crystal & space group & method & Cv (T = 50 K) [J/(mol K)] & Cv (T = 100 K) [J/(mol K)] & Cv (T = 200 K) [J/(mol K)] & Cv (T = 298 K) [J/(mol K)] & Cv (T = 600 K) [J/(mol K)] & Cv (T = 1000 K) [J/(mol K)] & expt. \\
\hline
tetragonal HoNaRb2F6 & I4/m & r2SCAN meta-GGA & 90 & 153 & 207 & 227 & 243 & 247 & - \\
Cs2KMn(CN)6 & P21/c & r2SCAN meta-GGA & 117 & 186 & 269 & 306 & 344 & 368 & - \\
monoclinic Rb2OHBr & P2_1/m & r²SCAN+rVV10 & 54.5 & 81.0 & 99.0 & 106.5 & 113.5 & 116.5 & - \\
beta-RuP4 & P-1 & r2SCAN meta-GGA & 7.5 & 35.0 & 80.0 & 100.5 & 118.0 & 122.0 & - \\
MgHgZn2S4 & I-42m & r2SCAN meta-GGA & 54.4 & 105.6 & 162.4 & 180.8 & 194.4 & 197.6 & - \\
monoclinic Se2O5 & P2_1/c & r²SCAN+rVV10 & 34.3 & 66.5 & 107.1 & 129.5 & 158.2 & 168.0 & - \\
monoclinic Sb2AsSe2 & C2/m & r²SCAN+rVV10 & 55.5 & 94.0 & 115.0 & 120.0 & 123.5 & 124.5 & - \\
triclinic Al2MgTe3Se & P1 & r²SCAN+rVV10 & 63.0 & 106.4 & 147.7 & 161.0 & 170.8 & 173.6 & - \\
BaGe & Cmcm & r2SCAN meta-GGA & 27.0 & 41.6 & 47.6 & 48.8 & 49.6 & 49.8 & - \\
monoclinic NiAgF6 & P2_1/c & r²SCAN+U & 28.0 & 78.4 & 140.8 & 168.0 & 190.4 & 196.0 & - \\
Ba2ZnSnS5 & Cmc21 & r²SCAN+rVV10 & 68.4 & 137.7 & 193.5 & 209.7 & 220.5 & 223.2 & - \\
triclinic Ag2BaGeTe3Se & P1 & r²SCAN+rVV10 & 113.6 & 162.4 & 188.0 & 193.6 & 198.4 & 199.2 & - \\
YBiSe3 & P21/m & r²SCAN+rVV10 & 55.5 & 96.0 & 116.0 & 120.5 & 123.5 & 124.5 & - \\
rhombohedral Sr6N2Te3 & R-3c & r²SCAN+rVV10 & 114 & 192 & 243 & 258 & 271 & 273 & - \\
rhombohedral V2NbTaO6 & R3 & r²SCAN+U & 23 & 72 & 152 & 193 & 233 & 243 & - \\
trigonal ScFeAg2O4 & P-3m1 & r²SCAN+U & 36.8 & 75.2 & 132.0 & 161.6 & 188.0 & 195.2 & - \\
Cs2SiP2 & Ibam & r²SCAN+rVV10 & 51.0 & 77.0 & 102.5 & 113.0 & 121.5 & 123.5 & - \\
orthorhombic SnRhCuSe4 & Imma & r2SCAN meta-GGA & 51.1 & 114.1 & 155.4 & 165.2 & 172.2 & 173.6 & - \\
cubic RhYTe & F-43m & r2SCAN meta-GGA & 26.4 & 54.6 & 68.7 & 72.0 & 74.1 & 74.7 & - \\
tetragonal AlSbO4 & I4_1md & r2SCAN meta-GGA & 6.0 & 27.6 & 72.0 & 100.8 & 133.8 & 143.4 & - \\
PbSe & Cm & r²SCAN+rVV10 & 29.8 & 42.4 & 47.8 & 49.0 & 49.6 & 49.8 & PbSe (cubic, Fm-3m): heat capacity 50.2 J/(mol K) (298 K) \\
Ag2ZnSnTe3S & Cm & r²SCAN+rVV10 & 95.2 & 150.4 & 183.2 & 192.0 & 197.6 & 199.2 & - \\
hexagonal AlInO3 & P6_3/mmc & r2SCAN meta-GGA & 9.0 & 27.0 & 66.0 & 89.5 & 114.0 & 120.5 & - \\
hexagonal SrB3F12 & P6_3/m & r2SCAN meta-GGA & 104 & 166 & 238 & 288 & 357 & 382 & - \\